TiZnBi (I4/mmm) by HISS+SOC => unit cell volume 242.0 Å³, number of atoms in the cell 12
HfNi2Si2 (Fmmm) by WC => unit cell volume (20 atoms) 266.6 Å³, volume per atom 13.33 Å³
copper(II) fluoride (Cmce) by HSE06+D3(BJ) => unit cell volume 137.9 Å³, number of formula units Z 4
Cu3TaSeS3 (R3m) by DFT (PBE) => unit cell volume (hexagonal axes, Z = 3) 526.7 Å³
CaCuAgIn (F-43m) by r2SCAN+SOC => unit cell volume 319.1 Å³, number of formula units Z 4
La32PN31 (Pm-3m) by DFT (r2SCAN) => conventional cell volume 1212 Å³, number of formula units Z 1
SnPbBe2SeTe3 (Pm) by DFT (r2SCAN) => unit cell volume 226.1 Å³, number of formula units Z 1
RbKSiSe2S (C2/m) by r2SCAN+rVV10 => unit cell volume (Z = 4) 731.8 Å³, volume per atom 30.49 Å³
Hf3C2O (C2/m) by r2SCAN+rVV10 => unit cell volume (24 atoms) 293.0 Å³
Bi8Al16Se31S (P1) by HSEsol => unit cell volume 1489 Å³, number of formula units Z 1, volume per atom 26.59 Å³
Cd2SnSe3S (Cc) by PET-OMAD-S (machine-learned potential) => unit cell volume (Z = 4) 769.1 Å³
Li3DyY2S6 (C2/m) by DFT (r2SCAN) => cell volume V 489.6 Å³, number of atoms in the cell 24
PbHg2Zn3Se6 (Pmm2) by PET-MAD-S 1.6 (machine-learned potential) => unit-cell volume 328.2 Å³, number of formula units Z 1
ScAuGe (F-43m) by DFT-LDA => unit cell volume 232.4 Å³, number of formula units Z 4, volume per atom 19.36 Å³
Cs2CuScI6 (Fm-3m) by r2SCAN+rVV10 => unit-cell volume (Z = 4) 1516 Å³, volume per atom 37.89 Å³
Ba2LaBiO6 (C2/m) by r2SCAN+rVV10 => volume of the conventional unit cell (Z = 2) 337.6 Å³, volume per atom 16.88 Å³
Cs3BAs2 (C2/c) by r2SCAN+rVV10 => unit cell volume (Z = 4) 919.4 Å³, volume per atom 38.31 Å³
pyrochlore cadmium pyroantimonate by DFT (PBEsol) => volume of the unit cell 1096 Å³, number of formula units Z 8
BaAg4Sb2 (P42/mnm) by r2SCAN+SOC => volume of the conventional unit cell (14 atoms) 339.7 Å³
FeTe6O13 (R-3) by r2SCAN+U => unit cell volume (hexagonal axes, 120 atoms) 1746 Å³, volume per atom 14.55 Å³
Bi2FeAlO6 (C2/m) by r2SCAN+U => volume of the conventional unit cell (40 atoms) 533.6 Å³
KZn2Ga2 (P4/nmm) by PW91 => volume of the conventional unit cell (10 atoms) 220.6 Å³
BaAl2SnO6 (I-42m) by DFT (PBEsol) => conventional cell volume (20 atoms) 219.4 Å³, volume per atom 10.97 Å³
CsSnCl3 (P-3m1) by DFT (PBE) => conventional cell volume (Z = 2) 449.4 Å³, volume per atom 44.94 Å³